Simulation summary

Formula; Space group; Case; Functional; Result
CdSnO3; R32; on the lattice of ZnSnO3; DFT (PBEsol); "average nearest-neighbour interatomic distance 2.037 Å; avg. NN distance at the Cd site (6 neighbors) 2.207 Å"
Cd4Al; Immm; on the lattice of Mg4Al; r2SCAN meta-GGA; "average nearest-neighbour interatomic distance 3.048 Å; avg. NN distance at the Cd site (12 neighbors) 3.103 Å"